crystal; symmetry; case; theory; remark; result
WSSe; -; nanosheet, -0.75% uniaxial strain along a shortest lattice vector; Stillinger-Weber (force field); -; "energy relative to the unstrained cell 0.636 meV/atom; uniaxial stress, positive in tension -0.921 N/m"
SnSi3; P3m1; +2% biaxial strain in the (0001) plane, other dimensions held; PBEsol; -; "energy relative to the unstrained cell 9.823 meV/atom; mean in-plane stress, positive in tension 3.293 GPa"
CrB-type nickel monoboride; -; -2.4% biaxial strain in the (100) plane; CHGNet 0.3.0 (machine-learned potential); -; "energy relative to the unstrained cell 5.882 meV/atom; mean in-plane stress, positive in tension -4.695 GPa"
cubic antiperovskite potassium auride oxide; -; -1.5% biaxial strain in the (001) plane, other dimensions held; PBEsol+D3; -; "energy relative to the unstrained cell 2.354 meV/atom; mean in-plane stress, positive in tension -0.999 GPa"
ordered Cd₀.₅Hg₀.₅S; #156; +2% uniaxial strain along [0001]; PBE; -; "energy relative to the unstrained cell 2.022 meV/atom; uniaxial stress, positive in tension 1.282 GPa"
quicklime; -; +3.6% biaxial strain in the (001) plane; rigid-ion Morse (force field); -; "energy relative to the unstrained cell 27.71 meV/atom; mean in-plane stress, positive in tension 8.102 GPa"
InAlPAs; #25; -1.5% biaxial strain in the (001) plane, other dimensions held; PET-OMAD-S (machine-learned potential); -; "energy relative to the unstrained cell 5.217 meV/atom; mean in-plane stress, positive in tension -2.394 GPa"
beta-magnesium silicide; -; -1% biaxial strain in the (110) plane; PBEsol; -; "energy relative to the unstrained cell 1.818 meV/atom; mean in-plane stress, positive in tension -1.374 GPa"
Ga2AlNAs2; I-4m2; +2% biaxial strain in the (001) plane; PBEsol; -; "energy relative to the unstrained cell 5.958 meV/atom; mean in-plane stress, positive in tension 2.555 GPa"
rock salt titanium carbide; -; +1.6% biaxial strain in the (110) plane, other dimensions held; MEAM (force field); -; "energy relative to the unstrained cell 9.676 meV/atom; mean in-plane stress, positive in tension 8.659 GPa"
ordered Si₀.₂₅Ge₀.₇₅; #156; +3% biaxial strain in the (0001) plane, other dimensions held; PBE; -; "energy relative to the unstrained cell 20.40 meV/atom; mean in-plane stress, positive in tension 4.426 GPa"
diamond (carbon); -; -0.8% uniaxial strain along [001]; PET-OMat-S (machine-learned potential); -; "energy relative to the unstrained cell 1.043 meV/atom; uniaxial stress, positive in tension -7.536 GPa"
titanium orthosilicate; #119; -1.2% uniaxial strain along [110]; PET-OMat-S (machine-learned potential); -; "energy relative to the unstrained cell 1.059 meV/atom; uniaxial stress, positive in tension -2.700 GPa"
antifluorite Na2Se; Fm-3m; +2% biaxial strain in the (110) plane, other dimensions held; PBEsol; -; "energy relative to the unstrained cell 3.702 meV/atom; mean in-plane stress, positive in tension 1.105 GPa"
GaBAs₂; #115; +1% biaxial strain in the (001) plane; PBEsol; -; "energy relative to the unstrained cell 1.827 meV/atom; mean in-plane stress, positive in tension 1.715 GPa"
NbWSi₄; #12; +2.25% biaxial strain in the (100) plane; PET-OMat-S (machine-learned potential); -; "energy relative to the unstrained cell 18.73 meV/atom; mean in-plane stress, positive in tension 8.604 GPa"
antifluorite sodium telluride; -; +1.6% uniaxial strain along [110], other dimensions held; rev-vdW-DF2; -; "energy relative to the unstrained cell 0.462 meV/atom; uniaxial stress, positive in tension 0.567 GPa"
InGaAlSb₃; #44; +2% biaxial strain in the (100) plane; vdW-DF-cx; -; "energy relative to the unstrained cell 7.268 meV/atom; mean in-plane stress, positive in tension 1.800 GPa"
antifluorite Li2S; Fm-3m; +3% biaxial strain in the (110) plane; PET-MAD-S 1.6 (machine-learned potential); -; "energy relative to the unstrained cell 8.050 meV/atom; mean in-plane stress, positive in tension 2.629 GPa"
ordered Ga₀.₅Al₁.₅O₃; #146; -3% uniaxial strain along [0001]; WC; doubtful: it includes the strain energy of another functional's geometry; energy relative to the unstrained cell 6.149 meV/atom
KFeTe2; C2/c; +1.5% biaxial strain in the (010) plane; PBE+U; doubtful: it includes the strain energy of another functional's geometry; energy relative to the unstrained cell -6.976 meV/atom
Li₂PdO₂; #71; -0.75% uniaxial strain along [010]; PBE; -; "energy relative to the unstrained cell 0.232 meV/atom; uniaxial stress, positive in tension -0.921 GPa"
zinc-blende InP; F-43m; -0.5% uniaxial strain along [111]; LDA; -; "energy relative to the unstrained cell 0.216 meV/atom; uniaxial stress, positive in tension -0.552 GPa"
NaCl-type strontium sulfide; -; +2.4% uniaxial strain along [111]; PBEsol; -; "energy relative to the unstrained cell 3.167 meV/atom; uniaxial stress, positive in tension 1.675 GPa"